Simulation summary

beta-Si3N4, pair made of oxygen replacing nitrogen and germanium replacing silicon by PBE0 => complex binding energy (Ge_Si^{0} + O_N^{+1} ⇌ (Ge_Si–O_N)^{+1}, positive means attraction) 0.06 eV
Na2PdSe2 (Cmc2_1) by HSE06+SOC => undoped electrical conductivity over relaxation time along the a axis at 900 K 0.0021 ×10¹⁸ per Ω m s, b-axis electrical conductivity per relaxation time σ/τ of the undoped material at 900 K 0.00035 ×10¹⁸ per Ω m s, relaxation-time-normalized electrical conductivity of the undoped crystal parallel to the c axis at 900 K 0.00076 ×10¹⁸ per Ω m s
cubic MnZrF6, under biaxial strain of -1% in the (001) plane by PET-OMat-S (machine-learned potential) (remark: without LO-TO splitting) => highest Γ-point phonon frequency 635 1/cm
CsErS2 (P6_3/mmc) by r2SCAN+rVV10 and r2SCAN => mean longitudinal optical phonon energy 34 meV